Computed values

With PET-OMat-S (machine-learned potential), we obtain for Pt5Rh in P4/mmm a conventional cell volume of 92.11 Å³, a number of formula units Z of 1 and a volume per atom of 15.35 Å³.
Calculations on MgIn2Ti(BO3)4 in P-1 with HSE06 yield a unit cell volume (Z = 1) of 195.2 Å³ and a volume per atom of 9.760 Å³.
With GGA-PBE, we obtain for xenotime yttrium phosphate in I4<sub>1</sub>/amd a volume of the unit cell of 294.7 Å³ and a number of formula units Z of 4.
Calculations on trigonal Ag<sub>2</sub>CuIn in P3m1 with r²SCAN yield a volume of the unit cell (Z = 3) of 213.6 Å³ and a volume per atom of 17.80 Å³.
With GGA-PBE, we obtain for hexagonal Co<sub>2</sub>AgTi in P-6m2 a unit cell volume of 56.05 Å³, a number of atoms in the cell of 4 and a volume per atom of 14.01 Å³.
With PET-OMat-S (machine-learned potential), we obtain for tetragonal MnCoPt<sub>3</sub>Pd<sub>3</sub> in P-4m2 a unit cell volume (8 atoms) of 118.4 Å³.
With PET-OMat-S (machine-learned potential), we obtain for rhombohedral Mg<sub>2</sub>Zn<sub>3</sub>SSe<sub>4</sub> in R3m a unit-cell volume (hexagonal axes) of 725.7 Å³ and a number of formula units Z of 3.
With GGA-PBE, we obtain for fluorite-type cobalt disilicide in Fm-3m a unit cell volume (Z = 4) of 153.8 Å³.
With r2SCAN+rVV10, we obtain for monoclinic Ge<sub>2</sub>BiSe<sub>3</sub> in C2/m a unit cell volume (Z = 4) of 678.5 Å³.
Calculations on rhombohedral Al<sub>2</sub>SbP in R3m with MACE-MPA-0+D3(BJ) (machine-learned potential) yield a unit cell volume (hexagonal axes) of 287.4 Å³ and a number of atoms in the cell of 12.
Calculations on rhombohedral GaBAs<sub>2</sub> in R3m with PET-MAD-S 1.6 (machine-learned potential) yield a unit cell volume (hexagonal axes, Z = 3) of 215.9 Å³ and a volume per atom of 17.99 Å³.
Calculations on MgV2S5O in Cm with r²SCAN yield a cell volume (Z = 2) of 365.4 Å³ and a volume per atom of 20.30 Å³.
With HSE06, we obtain for trigonal TlAg<sub>2</sub>InO<sub>4</sub> in P-3m1 a unit-cell volume (Z = 1) of 123.8 Å³.
With LDA, we obtain for zincblende mercury telluride a unit cell volume (8 atoms) of 265.5 Å³ and a volume per atom of 33.18 Å³.
Calculations on HfWO4 in P21 with GGA-PBE yield a unit cell volume (12 atoms) of 133.3 Å³.
Calculations on PdAg6 in R-3m with r²SCAN yield a cell volume (hexagonal axes) of 357.2 Å³ and a number of atoms in the cell of 21.